RhRu2V [P4/mmm] by r²SCAN => E_hull 63 meV/atom, crystal binding energy relative to isolated atoms 5.88 eV/atom, electronic DOS g(EF) 0.93 per eV per atom, γ_bare 8.76 mJ/(mol K²), volumetric mass density 11 g cm⁻³